Calculated properties

| Formula | Space group | Case | Functional | Remark | Result | measured |
|---|---|---|---|---|---|---|
| MgTi2NiPt2Zn2 | P-4m2 | - | r²SCAN | - | elastic tensor component C11 270 GPa; elastic tensor component C12 60.8 GPa; elastic tensor component C13 147 GPa; elastic tensor component C33 168 GPa; elastic tensor component C44 108 GPa; elastic tensor component C66 17.0 GPa | - |
| HgTaSe2 | No. 187 | - | r2SCAN+rVV10 | - | total magnetic moment per atom 0.19 μB per atom | - |
| Ta5Nb | No. 65 | - | r²SCAN | - | elastic tensor component C44 56.1 GPa; elastic tensor component C55 66.6 GPa; elastic tensor component C66 63.9 GPa | - |
| KC3ON4H | No. 15 | - | r²SCAN | - | average surface energy of the equilibrium crystal shape 0.45 J/m^2; proportion of the equilibrium particle surface occupied by the dominant facet type 49 %; flatness of the crystal's equilibrium form 1.38; equilibrium crystal shape (ECS) elongation 2.54; sphericity of the Wulff shape 0.74; formation energy ΔEf for a 5 nm crystallite -0.415 eV/atom | - |
| AgCdAlTe3 | No. 8 | - | r2SCAN + SOC | The undoped crystal's own electrons and holes change the coefficient by 10 μV/K or more up to 10¹⁸ per cm³ at 900 K, and the second set's often at heavier doping and lower temperature too. Those values hang on the gap, and on giving electrons and holes the same relaxation time. r2SCAN usually makes a gap too narrow. HSE06 gives these bands a gap of 1.22 eV | largest principal value of the undoped σ/τ tensor at 600 K 0.0012 ×10¹⁸ per Ω m s; largest principal value of the undoped σ/τ tensor at 900 K 0.044 ×10¹⁸ per Ω m s; undoped electrical conductivity normalised by relaxation time τ (second principal axis, 600 K) 0.00057 ×10¹⁸ per Ω m s; undoped electrical conductivity normalised by relaxation time τ (second principal axis, 900 K) 0.016 ×10¹⁸ per Ω m s; electrical conductivity divided by relaxation time (undoped, third-best conducting axis, 600 K) 0.00043 ×10¹⁸ per Ω m s; electrical conductivity divided by relaxation time (undoped, third-best conducting axis, 900 K) 0.011 ×10¹⁸ per Ω m s | - |
| Sc5Rh4Si10 | No. 127 | - | r²SCAN | - | density 4.95 g/cm³; decomposition energy (negative if stable) 32 meV atom⁻¹; E_coh 5.52 eV/atom; N(EF) 0.39 per eV per atom | - |
| Zr2AlC | No. 160 | - | HSE06 | - | lowest zone-center optical phonon frequency (negative if imaginary) 158.8 cm^-1 | - |
| SrBiSeS | No. 160 | - | GGA-PBEsol | - | V/N 27.4 A^3/atom | - |
| B2SO6 | No. 72 | - | r²SCAN | - | lattice vibrational free energy at 50 K 119 meV atom⁻¹; lattice vibrational free energy at 100 K 118 meV atom⁻¹; lattice vibrational free energy at 200 K 114 meV atom⁻¹; lattice vibrational free energy at 298 K 105 meV atom⁻¹; lattice vibrational free energy at 600 K 51 meV atom⁻¹; lattice vibrational free energy at 1000 K -67 meV atom⁻¹ | - |
| PdCuAg14 | No. 38 | - | r²SCAN | - | electric field gradient (EFG) Vzz at palladium nuclei 0.58 ×10²¹ V/m²; palladium electric field gradient (EFG) asymmetry parameter 0.39; magnitude of CQ(Pd) 9.20 MHz; highest Pd NQR frequency 2.68 MHz; electric field gradient (EFG) Vzz at copper nuclei -1.39 ×10²¹ V/m²; copper electric field gradient (EFG) asymmetry parameter 0.28 | - |
| Rb2US4 | No. 139 | - | r2SCAN+rVV10 shifted to the HSE06 gap | - | calculated offset of the absorption onset above the band gap 0.12 eV; direct optical absorption onset E_onset at 10 μm⁻¹ 1.59 eV; η_max of an ideal 0.5 μm thick solar cell (direct transitions only) 29.1 % | - |
| CaAl4O7 | No. 62 | - | r²SCAN | - | formation energy from the elements -3.21 eV/atom | CaAl4O7 (C2/c): formation enthalpy = -3994 kJ/mol, or -3.4496 eV/atom (298 K) |
| CaPdBN | No. 129 | - | HSE06 + SOC | - | intrinsic Seebeck coefficient along the a axis at 300 K -35 μV/K; intrinsic Seebeck coefficient along the a axis at 600 K -22 μV/K; intrinsic Seebeck coefficient along the a axis at 900 K -14 μV/K; intrinsic c-axis thermopower at 300 K -83 μV/K; intrinsic c-axis thermopower at 600 K -130 μV/K; intrinsic c-axis thermopower at 900 K -173 μV/K | - |
| HfCoZn | No. 63 | - | r²SCAN | - | B0 162 GPa | - |
| RbAg3S2 | No. 12 | chlorine-for-sulfur substitution, Wyckoff position 4i (0.48, 0, 0.77), at the chemical potential limit that most favours the defect | r2SCAN with HSE06 band edges | - | defect formation energy of the +1 charge state for EF at the valence band edge 0.57 eV; defect formation energy of the 0 charge state for EF at the valence band edge 1.69 eV; defect formation energy of the -1 charge state for EF at the valence band edge 3.06 eV | - |
| KZn4AsP2 | R-3m | at 300 K | r²SCAN | - | v_median of heat carriers along the axis of smallest κ 1.9 km s⁻¹; median lifetime of heat-carrying phonons along the direction of lowest thermal conductivity 19 ps | - |
| non-crystalline TaSiN (atomic ratio Ta:Si:N = 50:20:30) | - | - | r²SCAN | a learned potential made the glass; this method failed its lab check | total thermal conductivity at 100 K 1.23 W/(m K); total thermal conductivity at 150 K 1.75 W/(m K); total thermal conductivity at 200 K 2.26 W/(m K); total thermal conductivity at 250 K 2.75 W/(m K); total thermal conductivity at 400 K 4.20 W/(m K); total thermal conductivity at 500 K 5.17 W/(m K) | - |
| Rb2LiRuCl6 | No. 164 | - | r2SCAN+rVV10 shifted to the HSE06 gap | - | calculated offset of the absorption onset above the band gap 0.13 eV; direct optical absorption onset E_onset at 10 μm⁻¹ 4.17 eV; 589 nm absorption coefficient due to k-conserving transitions 0.087 per μm; η_max of an ideal 0.5 μm thick solar cell (direct transitions only) 10.6 % | - |
| ordered Ga0.625Al0.375Te0.375Se0.625 | No. 156 | under 1 GPa pressure | evGW0@r2SCAN | - | calculated energy band gap 1.36 eV | - |
| TiPd5Si4 | No. 123 | constrained to the TiRu5Si4 lattice | HSEsol | - | total magnetic moment per atom 0.09 μB per atom | - |
| NaHoSe2 | No. 166 | calculated at 300 K | r2SCAN+rVV10 | - | lattice thermal conductivity 3.8 W/(m K); kL (no isotope scattering) 3.9 W/(m K); κL at 100 nm grain size 3.0 W/(m K); thermal diffusivity α (lattice only) 2.4 mm²/s; isochoric volumetric heat capacity 1.61 MJ/(m³ K); mode-heat-capacity-weighted average anharmonic linewidth as a percentage of frequency 1.6 | - |
| monolayer GaSe on MoSi2(110) | - | - | r2SCAN+rVV10 | - | ideal work of separation (unrelaxed) 0.563 J/m^2; equilibrium interlayer distance deq 2.94 angstrom; work function Φ of the contact 4.18 eV; vacuum level with the sheet relative to that without it -0.239 eV | - |
| Ca3Si3O8(OH)2 | P-1 | electrons | HSE06 + SOC | - | Seebeck coefficient S at T = 600 K and doping concentration 1e+18 cm⁻³ -487 μV/K; Seebeck coefficient S at T = 600 K and doping concentration 1e+19 cm⁻³ -292 μV/K; Seebeck coefficient S at T = 600 K and doping concentration 1e+20 cm⁻³ -119 μV/K | - |
| NbPt3S8 | No. 164 | constrained to the NbSn3S8 lattice | rVV10 | - | mean density of states in a window of roughly ±0.4 eV centred on EF 0.338 states/eV per atom | - |
| GeI2Br2 (111) surface | No. 15 | - | r2SCAN+rVV10 | - | surface energy 0.10 J/m^2 | - |
| CdSc2S4 thiospinel | - | electrons | r2SCAN + SOC | - | peak relaxation-time-normalized power factor at 900 K with S at least 100 μV K⁻¹ in absolute value 11 ×10¹⁰ W/(m K² s) | - |
| MgPt2Cu | No. 65 | - | r²SCAN | - | interband imaginary permittivity ε″ at 3 eV 12; interband imaginary permittivity ε″ at 5 eV 5.9 | - |
| Ca4PtAg3 | No. 123 | - | r²SCAN | - | platinum 5d occupation number per atom 9.5; DOS-weighted average of E − EF over occupied Pt 5d states -2.86 eV; silver 4d occupation number per atom 9.9; DOS-weighted average of E − EF over occupied Ag 4d states -5.10 eV | - |
| K3U2HfS6 | No. 12 | - | r²SCAN | - | potassium 3p occupation number per atom 6.0; DOS-weighted average of E − EF over occupied K 3p states -15.58 eV; uranium 6d occupation number per atom 2.2; uranium 5f occupation number per atom 3.1; DOS-weighted average of E − EF over occupied U 5f states -0.90 eV; hafnium 5d occupation number per atom 2.7 | - |
| ordered Zr0.5Ti0.5Fe | No. 225 | - | r²SCAN | - | bare intraband plasma frequency ħω_p 5.61 eV; lowest bulk plasmon energy 14.78 eV; solar absorptance of an opaque sample 42 %; visible light transmission (VLT) through a 10 nm film 23 %; mean imaginary part of the interband dielectric function from 800 to 2500 nm 22 | - |
| W2S3 | No. 11 | biaxially strained by +1% in the (001) plane | MVS | - | mean density of states in a window of roughly ±0.2 eV centred on EF 0.238 states/eV per atom | - |
| Ba2SrWO6 | No. 148 | holes | r2SCAN + SOC | - | Seebeck coefficient S at T = 600 K and doping concentration 1e+18 cm⁻³ 851 μV/K; Seebeck coefficient S at T = 600 K and doping concentration 1e+19 cm⁻³ 653 μV/K; Seebeck coefficient S at T = 600 K and doping concentration 1e+20 cm⁻³ 454 μV/K; Seebeck coefficient S at T = 600 K and doping concentration 1e+21 cm⁻³ 254 μV/K | - |